Simulation summary

According to HSE06 with spin–orbit coupling, holes in trechmannite AgAsS$_{2}$ has a largest ratio of power factor to scattering time at 300 K of 25 ×10¹⁰ W/(m K² s), a largest ratio of power factor to scattering time at 600 K of 38 ×10¹⁰ W/(m K² s) and a largest ratio of power factor to scattering time at 900 K of 44 ×10¹⁰ W/(m K² s).